Calculated properties

According to PET-OMat-S (machine-learned potential), ordered ScSe0.5Te0.5 (space group R3m, no. 160) (remark: without LO-TO splitting) has a top zone-centre optical mode of 217 1/cm.

According to r2SCAN meta-GGA, TaZrInO6 (space group P-31c, no. 163) has a Ta 5d orbital occupancy per atom of 2.3, a Ta 5d-band center vs. VBM (occupied states) of -3.45 eV, an O 2p orbital occupancy per atom of 4.9 and an O 2p-band center vs. VBM (occupied states) of -2.10 eV.